HSE06 gives chalcopyrite silver aluminum telluride a unit cell volume of 492.6 Å³, a number of formula units Z of 4 and a volume per atom of 30.79 Å³.
PBEsol gives orthorhombic Sn2HfBa3S9 (Cmmm) a unit cell volume of 742.8 Å³ and a number of formula units Z of 2.
r²SCAN predicts that tetragonal Al2PtLaGe (I4mm) has a unit cell volume of 200.3 Å³ and a number of formula units Z of 2.
SOGGA predicts that tetragonal Cu2Au2La (I4/mmm) has a unit cell volume (10 atoms) of 189.1 Å³.
PET-MAD-S 1.6 (machine-learned potential) gives güggenite (Cu2MgO3) a unit cell volume of 119.0 Å³, a number of formula units Z of 2 and a volume per atom of 9.920 Å³.
MACE-MPA-0 (machine-learned potential) predicts that tetragonal indium monosulfide (I4/mcm) has a unit cell volume (Z = 8) of 432.0 Å³ and a volume per atom of 27.00 Å³.
r²SCAN predicts that HfV2Co (Cm) has a unit cell volume (40 atoms) of 580.4 Å³.
LDA predicts that trigonal Al2Mg2S2Se3 (P-3m1) has a unit cell volume (Z = 1) of 193.2 Å³.
HSE06 gives orthorhombic tellurium dioxide (Fdd2) a unit cell volume (24 atoms) of 388.4 Å³ and a volume per atom of 16.19 Å³.
r2SCAN+rVV10 gives tetragonal FeLa2O2Cl4 (P-4m2) a unit cell volume of 186.1 Å³ and a number of formula units Z of 1.
r2SCAN+rVV10 gives rhombohedral Si4BC4P (R3m) a unit cell volume (hexagonal axes, Z = 3) of 319.8 Å³.
LDA predicts that rock salt lead telluride (Fm-3m) has a unit cell volume of 259.9 Å³ and a number of atoms in the cell of 8.
r²SCAN gives Zr4W3Mo5 (P-6m2) a unit cell volume of 220.7 Å³ and a number of formula units Z of 1.
rigid-ion Morse (force field) predicts that cubic manganese orthosilicate (Fd-3m) (remark: not the ground state) has a unit cell volume (Z = 8) of 591.3 Å³.
r2SCAN+rVV10 gives monoclinic IrRuTe4 (P2_1/c) a unit cell volume (12 atoms) of 266.6 Å³ and a volume per atom of 22.22 Å³.
PBEsol predicts that rhombohedral ZnMg6O7 (R-3m) has a unit cell volume (hexagonal axes) of 394.4 Å³, a number of atoms in the cell of 42 and a volume per atom of 9.390 Å³.